At the r2SCAN level, the (102) surface of Ca3Ga2O6 (I4/mmm) shows a γ_surf of 1.08 J/m2.

According to r2SCAN, a (010)-oriented surface of AgZnGaTe₃ (Cm) (6.5 Å film) has a γ_surf of 0.29 J/m2.

At the SevenNet-l3i5 (machine-learned potential) level, a (001)-oriented surface of ZrCo₄Ge₆ (I4̄2m) (8.5 Å film) shows a γ_surf of 0.95 J/m2.

According to r²SCAN+rVV10, a (100)-oriented surface of InAl₂BiSb₂ (P4̄m2) has a γ_surf of 0.62 J/m2.

At the r2SCAN level, the (20-23) surface of NbSn (P63/mmc) (remark: perhaps lowered by a distortion) shows a γ_surf of 0.68 J/m2.

According to r2SCAN, a (112̄0)-oriented surface of hexagonal antiperovskite Ba₃BiN has a γ_surf of 0.57 J/m2.

At the r²SCAN+rVV10 level, a (110)-oriented surface of NbV₃C₂ (Imma) shows a γ_surf of 2.95 J/m2.

According to r2SCAN, a (011̄)-oriented surface of Na₁₁Sb₃S₁₆ (P1) has a γ_surf of 0.23 J/m2.

According to r2SCAN, a (001)-oriented surface of KIrPtSi₂ (I4̄m2) has a γ_surf of 0.39 J/m2.

At the r2SCAN level, the (111) surface of Be2Mn2Al3Rh5Se16 (P2/m) (remark: may be polar) shows a γ_surf of 0.78 J/m2.

At the PET-MAD-S 1.6 (machine-learned potential) level, a (100)-oriented surface of Ga₂AlN₂P (Imm2) (10.2 Å film) shows a γ_surf of 1.03 J/m2.

At the r2SCAN level, a (100)-oriented surface of CoNi (Pmma) shows a γ_surf of 2.31 J/m2.

At the r²SCAN+rVV10 level, a (001)-oriented surface of thallous fluoride (TlF) (Pbcm) (terminated by TlF over TlF) shows a γ_surf of 0.29 J/m2.

At the r²SCAN+rVV10 level, a (103)-oriented surface of Sr₂Bi (I4/mmm) (terminated by a half layer of Sr over Sr and Bi) shows a γ_surf of 0.68 J/m2.

At the r2SCAN level, a (0001)-oriented surface of Be₃TaN₃ (P6̄m2) (remark: may be polar) shows a γ_surf of 2.75 J/m2.

According to optB86b-vdW, a (100)-oriented surface of SnTe₅ (P2/m) (16.4 Å film) (remark: doubtful: it includes the strain energy of another functional's geometry) has a γ_surf of 0.43 J/m2.